Calculated properties

## Ti3Mg2 [R-3m]
vdW-DF-C09 results
DOS within ~0.2 eV of E$_F$: 1.294 states/eV per atom
spin polarisation of the electronic states near the Fermi level: -1.39 %
maximum local spin moment: 0.874 μB